Computed values

lonsdaleite (carbon) by r2SCAN -> volume of the conventional unit cell (4 atoms) 22.68 Å³
Mn2CrCP (Cmcm) by PBE -> volume of the conventional unit cell 211.0 Å³, number of atoms in the cell 20
L12 scandium trialuminide (No. 221) by r2SCAN -> volume of the conventional unit cell 68.20 Å³, number of atoms in the cell 4
CuVSi (No. 139) by r2SCAN -> volume of the conventional unit cell 150.6 Å³, number of formula units Z 4
W2ScNaO8 (No. 82) by r2SCAN -> volume of the conventional unit cell (24 atoms) 280.2 Å³
Ga4MgO7 (No. 15) by PBEsol -> volume of the conventional unit cell 591.6 Å³, number of atoms in the cell 48
Pd2Sr3LiH9 (No. 123) by r2SCAN -> volume of the conventional unit cell 168.0 Å³, number of formula units Z 1, volume per atom 11.20 Å³
RbVBr6 (C2/m) by PET-OMat-S (machine-learned potential) -> volume of the conventional unit cell 592.8 Å³, number of atoms in the cell 16, volume per atom 37.05 Å³
Co2LaBaO5 (No. 123) by r2SCAN+rVV10 -> volume of the conventional unit cell 116.9 Å³, number of formula units Z 1, volume per atom 12.99 Å³
NaCsSi2 (No. 15) by r2SCAN -> volume of the conventional unit cell 1081 Å³, number of formula units Z 8
Rb2AgNbO4 (I-42m) by HSE06 -> volume of the conventional unit cell 335.9 Å³, number of formula units Z 2, volume per atom 20.99 Å³
ThMnBr (No. 164) by r2SCAN+rVV10 -> volume of the conventional unit cell (6 atoms) 165.9 Å³